Simulation summary

When Y2RuCu in P4/mmm is calculated with r2SCAN, the unscreened plasma energy of free electrons is 5.04 eV, the least unscreened plasma energy over polarisations is 4.68 eV, the lowest plasmon is 11.82 eV, the plasmonic quality −ε1/ε2 at 633 nm is 0.12, the sunlight absorbed by an opaque piece is 42 % and the daylight through a 10 nm film is 26 %.

We ran r2SCAN on ZnAuNi6N2 in Fm-3m and found that its unscreened plasma energy of free electrons is 3.83 eV, its lowest plasmon is 14.83 eV, its sunlight absorbed by an opaque piece is 49 %, its daylight through a 10 nm film is 42 % and its mean interband ε2 from 800 to 2500 nm is 27.

We ran r2SCAN on Pd4Ba3P4 in C2/m and found that its unscreened plasma energy of free electrons is 3.09 eV, its least unscreened plasma energy over polarisations is 2.57 eV, its lowest plasmon is 12.31 eV, its sunlight absorbed by an opaque piece is 56 %, its daylight through a 10 nm film is 54 % and its width of hyperbolic range is 0.04 eV.

When AuNiNb in C2/m is calculated with r2SCAN, the unscreened plasma energy of free electrons is 4.70 eV, the least unscreened plasma energy over polarisations is 3.30 eV, the lowest plasmon is 12.38 eV, the sunlight absorbed by an opaque piece is 41 %, the daylight through a 10 nm film is 17 % and the width of hyperbolic range is 0.00 eV.

We ran r2SCAN on VNb2B2 in P4/mbm and found that its unscreened plasma energy of free electrons is 4.22 eV, its least unscreened plasma energy over polarisations is 3.92 eV, its lowest plasmon is 22.32 eV, its sunlight absorbed by an opaque piece is 43 %, its daylight through a 10 nm film is 20 % and its width of hyperbolic range is 0.00 eV.

When La3Cu2Au in P-3m1 is calculated with r2SCAN, the unscreened plasma energy of free electrons is 4.91 eV, the lowest plasmon is 10.48 eV, the plasmonic quality −ε1/ε2 at 633 nm is 0.13, the sunlight absorbed by an opaque piece is 40 %, the daylight through a 10 nm film is 29 % and the width of hyperbolic range is 0.00 eV.

We ran r2SCAN on AgCu2RhSc4 in R-3m and found that its unscreened plasma energy of free electrons is 4.85 eV, its least unscreened plasma energy over polarisations is 4.65 eV, its lowest plasmon is 12.45 eV, its plasmonic quality −ε1/ε2 at 633 nm is 0.53, its sunlight absorbed by an opaque piece is 41 % and its daylight through a 10 nm film is 51 %.

When Zn5Ir6Si in Immm is calculated with r2SCAN, the unscreened plasma energy of free electrons is 6.48 eV, the least unscreened plasma energy over polarisations is 6.21 eV, the lowest plasmon is 20.17 eV, the sunlight absorbed by an opaque piece is 38 %, the daylight through a 10 nm film is 34 % and the width of hyperbolic range is 0.00 eV.

We ran r2SCAN on In3Ba8 in Pm-3m and found that its unscreened plasma energy of free electrons is 1.50 eV, its lowest plasmon is 7.41 eV, its plasmonic quality −ε1/ε2 at 633 nm is 0.36, its sunlight absorbed by an opaque piece is 54 %, its daylight through a 10 nm film is 52 % and its mean interband ε2 from 800 to 2500 nm is 18.

We ran r2SCAN on Ga3Ru2NiZr3 in P-62m and found that its unscreened plasma energy of free electrons is 3.33 eV, its least unscreened plasma energy over polarisations is 2.23 eV, its lowest plasmon is 16.72 eV, its sunlight absorbed by an opaque piece is 43 %, its daylight through a 10 nm film is 20 % and its width of hyperbolic range is 0.00 eV.

We ran r²SCAN+rVV10 on La4Bi2TeSe in P2/m and found that its unscreened plasma energy of free electrons is 3.35 eV, its least unscreened plasma energy over polarisations is 3.20 eV, its lowest plasmon is 1.17 eV, its width of clear window above plasmon is 0.00 eV, its sunlight absorbed by an opaque piece is 63 % and its daylight through a 10 nm film is 47 %.

We ran r2SCAN on CaSc2Zn9 in R-3m and found that its unscreened plasma energy of free electrons is 4.60 eV, its least unscreened plasma energy over polarisations is 4.30 eV, its lowest plasmon is 12.08 eV, its plasmonic quality −ε1/ε2 at 633 nm is 0.72, its sunlight absorbed by an opaque piece is 35 % and its daylight through a 10 nm film is 39 %.

When ScHfIrAu in P4mm is calculated with r2SCAN, the unscreened plasma energy of free electrons is 4.77 eV, the least unscreened plasma energy over polarisations is 3.96 eV, the lowest plasmon is 12.80 eV, the plasmonic quality −ε1/ε2 at 633 nm is 0.52, the sunlight absorbed by an opaque piece is 41 % and the daylight through a 10 nm film is 45 %.

We ran r2SCAN on AuCuSrSi2 in I-4m2 and found that its unscreened plasma energy of free electrons is 5.53 eV, its least unscreened plasma energy over polarisations is 5.25 eV, its lowest plasmon is 14.51 eV, its sunlight absorbed by an opaque piece is 45 %, its daylight through a 10 nm film is 40 % and its width of hyperbolic range is 0.00 eV.

When Ta2VRu in Fm-3m is calculated with r2SCAN, the unscreened plasma energy of free electrons is 4.97 eV, the lowest plasmon is 16.03 eV, the sunlight absorbed by an opaque piece is 38 %, the daylight through a 10 nm film is 13 % and the mean interband ε2 from 800 to 2500 nm is 42.

We ran r2SCAN on Pt9PdSb2 in P4/mmm and found that its unscreened plasma energy of free electrons is 3.26 eV, its least unscreened plasma energy over polarisations is 2.46 eV, its lowest plasmon is 23.27 eV, its plasmonic quality −ε1/ε2 at 633 nm is 0.18, its sunlight absorbed by an opaque piece is 36 % and its daylight through a 10 nm film is 16 %.

When RhNb4C2 in Cmcm is calculated with r2SCAN, the unscreened plasma energy of free electrons is 3.20 eV, the least unscreened plasma energy over polarisations is 2.38 eV, the lowest plasmon is 21.57 eV, the plasmonic quality −ε1/ε2 at 633 nm is 0.08, the sunlight absorbed by an opaque piece is 40 % and the daylight through a 10 nm film is 22 %.

We ran r2SCAN on CuPdNi2Sc4 in R-3m and found that its unscreened plasma energy of free electrons is 5.07 eV, its lowest plasmon is 12.95 eV, its plasmonic quality −ε1/ε2 at 633 nm is 0.21, its sunlight absorbed by an opaque piece is 40 %, its daylight through a 10 nm film is 46 % and its width of hyperbolic range is 0.00 eV.

We ran r2SCAN on Zn2Pd2Mg2Sc in C2/m and found that its unscreened plasma energy of free electrons is 6.03 eV, its least unscreened plasma energy over polarisations is 5.72 eV, its lowest plasmon is 11.63 eV, its plasmonic quality −ε1/ε2 at 633 nm is 0.72, its sunlight absorbed by an opaque piece is 33 % and its daylight through a 10 nm film is 26 %.

When Al4PtCaGe2 in R-3m is calculated with r2SCAN, the unscreened plasma energy of free electrons is 3.87 eV, the least unscreened plasma energy over polarisations is 3.08 eV, the lowest plasmon is 15.64 eV, the sunlight absorbed by an opaque piece is 53 %, the daylight through a 10 nm film is 34 % and the width of hyperbolic range is 0.00 eV.

When NbPS in Immm is calculated with r2SCAN, the unscreened plasma energy of free electrons is 2.75 eV, the least unscreened plasma energy over polarisations is 1.74 eV, the lowest plasmon is 21.23 eV, the sunlight absorbed by an opaque piece is 55 %, the daylight through a 10 nm film is 29 % and the width of hyperbolic range is 0.16 eV.

We ran r2SCAN on AlCuSc in Imma and found that its unscreened plasma energy of free electrons is 4.26 eV, its least unscreened plasma energy over polarisations is 4.08 eV, its lowest plasmon is 14.58 eV, its plasmonic quality −ε1/ε2 at 633 nm is 0.54, its sunlight absorbed by an opaque piece is 38 % and its daylight through a 10 nm film is 38 %.

We ran r2SCAN on Pd9NbSc2 in P4/mmm and found that its unscreened plasma energy of free electrons is 3.21 eV, its least unscreened plasma energy over polarisations is 3.02 eV, its lowest plasmon is 9.12 eV, its sunlight absorbed by an opaque piece is 43 %, its daylight through a 10 nm film is 13 % and its width of hyperbolic range is 0.00 eV.

When Pt4Mg2Si3 in Cmce is calculated with r2SCAN, the unscreened plasma energy of free electrons is 4.75 eV, the least unscreened plasma energy over polarisations is 4.18 eV, the lowest plasmon is 19.85 eV, the plasmonic quality −ε1/ε2 at 633 nm is 0.43, the sunlight absorbed by an opaque piece is 37 % and the daylight through a 10 nm film is 34 %.

We ran r2SCAN on NdPtGe2 in Immm and found that its unscreened plasma energy of free electrons is 3.45 eV, its least unscreened plasma energy over polarisations is 2.53 eV, its lowest plasmon is 15.70 eV, its sunlight absorbed by an opaque piece is 49 %, its daylight through a 10 nm film is 24 % and its width of hyperbolic range is 0.00 eV.

When Pr2Pd2In in P4/mbm is calculated with r2SCAN, the unscreened plasma energy of free electrons is 3.56 eV, the least unscreened plasma energy over polarisations is 3.38 eV, the lowest plasmon is 10.45 eV, the plasmonic quality −ε1/ε2 at 633 nm is 0.08, the sunlight absorbed by an opaque piece is 42 % and the daylight through a 10 nm film is 31 %.

When Al2Nb5Sb in I4/mcm is calculated with r2SCAN, the unscreened plasma energy of free electrons is 2.57 eV, the lowest plasmon is 19.02 eV, the sunlight absorbed by an opaque piece is 44 %, the daylight through a 10 nm film is 22 %, the width of hyperbolic range is 0.00 eV and the mean interband ε2 from 800 to 2500 nm is 41.

When InSe2 in Cmcm is calculated with r2SCAN, the unscreened plasma energy of free electrons is 3.23 eV, the least unscreened plasma energy over polarisations is 0.70 eV, the lowest plasmon is 15.95 eV, the interband onset is 0.40 eV, the sunlight absorbed by an opaque piece is 63 % and the daylight through a 10 nm film is 49 %.

When Nb4C2PS in P-6m2 is calculated with r2SCAN, the unscreened plasma energy of free electrons is 4.77 eV, the least unscreened plasma energy over polarisations is 3.65 eV, the lowest plasmon is 22.30 eV, the plasmonic quality −ε1/ε2 at 633 nm is 0.27, the sunlight absorbed by an opaque piece is 39 % and the daylight through a 10 nm film is 30 %.

We ran r2SCAN on V4NbN2 in C2/m and found that its unscreened plasma energy of free electrons is 4.20 eV, its least unscreened plasma energy over polarisations is 3.49 eV, its lowest plasmon is 17.94 eV, its sunlight absorbed by an opaque piece is 38 %, its daylight through a 10 nm film is 17 % and its width of hyperbolic range is 0.00 eV.

When Ca2CuAg in P21/m is calculated with r2SCAN, the unscreened plasma energy of free electrons is 4.93 eV, the least unscreened plasma energy over polarisations is 4.19 eV, the lowest plasmon is 8.69 eV, the plasmonic quality −ε1/ε2 at 633 nm is 0.84, the sunlight absorbed by an opaque piece is 30 % and the daylight through a 10 nm film is 42 %.

We ran r2SCAN on Rh4MgB4 in P42/nmc and found that its unscreened plasma energy of free electrons is 3.79 eV, its least unscreened plasma energy over polarisations is 3.66 eV, its lowest plasmon is 22.13 eV, its sunlight absorbed by an opaque piece is 46 %, its daylight through a 10 nm film is 21 % and its width of hyperbolic range is 0.00 eV.